HSE06 gives tetragonal intermetallic Cu₃Ag (space group I4/mmm) a volume of 13.5 A^3/atom.
r2SCAN+rVV10 predicts that triclinic C₁₆H₃₆Cu₂F₁₂N₆O₄P₂ (space group P1̄) has a calculated direct gap Eg^dir of 1.69 eV.
r2SCAN+rVV10 with HSE06 band edges predicts that F on the Te site in monoclinic calcium lanthanum silver telluride (CaLaAgTe₃) (space group P2₁/m) (2e (0.58, 0.25, 0.34), under optimal growth conditions for forming this defect) has a formation energy with the Fermi level at midgap of 1.81 eV.
r2SCAN+rVV10 predicts that orthorhombic lanthanum bismuth arsenide (La₂BiAs₃) (space group Imm2) has a zz component of the La electric-field-gradient tensor in its principal axis system of 3.31 ×10²¹ V/m², an EFG asymmetry parameter η at the La site of 0.20, an absolute value of eQV_zz/h at the lanthanum nucleus of 16.5 MHz, a highest La NQR frequency of 3.52 MHz, a zz component of the Bi electric-field-gradient tensor in its principal axis system of 26.5 ×10²¹ V/m² and an EFG asymmetry parameter η at the Bi site of 0.34.
r2SCAN+rVV10 gives Bi3In5S12 (space group Ia-3d) an In–S nearest-neighbor distance of 2.44 angstrom and a Bi–S nearest-neighbor distance of 2.98 angstrom.
r2SCAN+U shifted to the HSE06 gap predicts that orthorhombic titanium tungsten oxide (TiWO₄) (space group Cmmm) has a calculated E_onset − Eg of 0.40 eV, a direct absorption onset at α = 10 μm⁻¹ of 1.35 eV and an ideal PCE at 0.5 μm absorber thickness (direct transitions only) of 4.3 %.
HSE06 predicts that orthorhombic intermetallic CaScZn₄ (space group Pmmm) ((001) biaxial strain, ε = +1%) has a calculated band gap Eg of 0.00 eV.
r2SCAN gives tetragonal intermetallic La₂ScPt₄Zn₃ (space group P4̄m2) a real part ε1 of the complex permittivity for 633 nm light of -3.6 and an imaginary part of the relative permittivity at 633 nm of 14.
r2SCAN gives hexagonal yttrium vanadium boride (YV₂B₆) (space group P6/mmm) a zz component of the B electric-field-gradient tensor in its principal axis system of -0.75 ×10²¹ V/m², an EFG asymmetry parameter η at the B site of 0.58, an absolute value of eQV_zz/h at the boron nucleus of 0.741 MHz and a highest B NQR frequency of 0.391 MHz.
r2SCAN gives Sr2Al6O11 (space group Pnnm) an electron DOS effective mass of 0.44 m₀, an effective density of states at the conduction band edge at 300 K of 7.4e+18 per cm³, a splitting between the lowest and second-lowest conduction bands of 0.26 eV, a hole effective mass mh* of 13 m₀, a hole DOS effective mass of 11 m₀ and a hole effective density of states (Nv) at 300 K of 8.8e+20 per cm³.
r2SCAN shifted to the HSE06 gap predicts that Ag2HgIrF8 (space group P2/m) has a calculated E_onset − Eg of 0.04 eV, a direct absorption onset at α = 10 μm⁻¹ of 2.21 eV, an absorption coefficient at 589 nm from direct transitions of 3.0 per μm and an ideal PCE at 0.5 μm absorber thickness (direct transitions only) of 23.2 %.
r2SCAN + SOC gives holes in x-Ca2SiO4 (space group P21/c) (remark: The holes are so heavy that they may hop rather than move in bands, which the calculation assumes) a maximum PF/τ at 300 K of 4.3 ×10¹⁰ W/(m K² s), a maximum PF/τ at 600 K of 5.4 ×10¹⁰ W/(m K² s) and a maximum PF/τ at 900 K of 5.6 ×10¹⁰ W/(m K² s).
PET-OMat-S (machine-learned potential) predicts that trigonal hafnium tantalum carbide (Hf₂TaC₃) (space group P3̄m1) has a frequency of the lowest Γ-point optical mode (negative values denote imaginary frequencies) of 103.0 cm^-1.
r2SCAN predicts that orthorhombic Sc₄PS₂ (space group Cmcm) has a Bader partial charge averaged over Sc sites of 1.42 e, a Bader partial charge averaged over P sites of -2.12 e and a Bader partial charge averaged over S sites of -1.77 e.
Boltzmann equation in r2SCAN+rVV10 gives trigonal ordered W₀.₅Mo₀.₅S₂ (space group P3̄m1) (temperature: 300) a κl,avg (300 K, phonon BTE, r2SCAN) of 102.57 W/mK, a lowest directional κL at 300 K (r2SCAN, phonon BTE) of 1.35 W/mK, a lattice thermal conductivity anisotropy κ_max/κ_min at 300 K (dispersion-corrected r2SCAN) of 113.9, a r2SCAN+vdW average phonon linewidth-to-frequency ratio at 300 K of 0.2 % and an off-diagonal share of the lattice thermal conductivity at 300 K from r2SCAN Boltzmann transport of 0.12 %.
r2SCAN predicts that cubic thorium ruthenium phosphide (ThRu₄P₁₂) (space group Im3̄) (temperature: 600 K) has a phonon thermal conductivity of 5.5 W/mK, an isotopically pure lattice thermal conductivity of 5.7 W/mK, a κ_lat (grain size 100 nm) of 4.6 W/mK, a phonon thermal diffusivity of 2.2 mm²/s, a heat capacity at constant volume (Cv) of 2.56 MJ/(m³ K) and a heat-capacity-weighted relative anharmonic linewidth (% of phonon frequency) of 0.87.